{"formula": "hexagonal close-packed yttrium", "case": "at 1.5 gigapascals", "experiment": "Y (α, P63/mmc) at ambient pressure: electron–phonon coupling constant = 0.3; Y (α, hcp, P63/mmc) at ambient pressure: resistivity = 72 μΩ cm (in the basal plane, 298 K), resistivity = 35 μΩ cm (along c, 298 K)", "xc": "r2SCAN meta-GGA", "phonon-limited basal-plane resistivity at 300 K [μΩ cm]": 91.17, "phonon-limited electrical resistivity ρc at 300 K [μΩ cm]": 37.04, "electron-phonon coupling constant λ": 0.776, "conduction-electron mean free path at 300 K [nm]": 1.896}
{"formula": "trigonal ZrNbSi", "sg": "P3m1, No. 156", "xc": "GGA-PBEsol", "remark": "doubtful", "phonon-limited basal-plane resistivity at 300 K [μΩ cm]": 20.19, "phonon-limited electrical resistivity ρc at 300 K [μΩ cm]": 39.57, "electron-phonon coupling constant λ": 0.419, "conduction-electron mean free path at 300 K [nm]": 5.398}